Simulation summary

WNb₂CN₂ (Amm2, orthorhombic), +4.5% shear strain between [010] and [001] by PBEsol+DMFT -> Sommerfeld coefficient 2.844 mJ/(mol K²)
TbPtSb (F-43m) by r2SCAN -> vibrational entropy S$_{vib}$ at T = 50 K 17.1 J/(mol K), vibrational entropy S$_{vib}$ at T = 100 K 49.8 J/(mol K), vibrational entropy S$_{vib}$ at T = 200 K 95.4 J/(mol K), vibrational entropy S$_{vib}$ at T = 298 K 123.9 J/(mol K), vibrational entropy S$_{vib}$ at T = 600 K 175.5 J/(mol K), vibrational entropy S$_{vib}$ at T = 1000 K 213.6 J/(mol K)